DFT results

formula	symmetry	method	result
magnesium zinc selenide (MgZnSe2)	R3m	r²SCAN	ordinary index of refraction no (E ⊥ c) 2.308; refractive index for light polarized along the c axis 2.265
magnesium mercury sulfide (MgHg2S3)	Cmc21	r²SCAN and r²SCAN+rVV10	n (E ∥ a) 2.492; n (E ∥ b) 2.502; refractive index for light polarized along the c axis 2.521
barium zinc orthosilicate (BaZnSiO4)	P63	r²SCAN	ordinary index of refraction no (E ⊥ c) 1.741; refractive index for light polarized along the c axis 1.725
In2Te2S	Imm2	r²SCAN and r²SCAN+rVV10	n (E ∥ a) 2.821; n (E ∥ b) 2.880; refractive index for light polarized along the c axis 2.665